crystal, symmetry, method, result
scandium monosulphide (ScS), "P-6m2, #187", MS-B86bl, unit-cell volume 36.91 Å³; number of formula units Z 1
AlCo2Ni, "P4/mmm, #123", N12, unit-cell volume (Z = 1) 43.99 Å³
Ga2TeS4, "C2/m, #12", PET-MAD-S 1.6+D3(BJ) (machine-learned potential), unit-cell volume 324.5 Å³; number of atoms in the cell 14
IrPtCuAl6, P4mm, MACE-MPA-0 (machine-learned potential), unit-cell volume (9 atoms) 153.8 Å³; volume per atom 17.09 Å³
Y5N3O3, "Pmm2, #25", r²SCAN, unit-cell volume (Z = 1) 221.1 Å³
Ga4PAs2Sb, "Pmm2, #25", PBEsol, unit-cell volume (8 atoms) 186.5 Å³
TiRh5, "Cmmm, #65", r²SCAN, unit-cell volume (12 atoms) 166.7 Å³
Al2GaN2As, "I4mm, #107", PBEsol, unit-cell volume (12 atoms) 150.2 Å³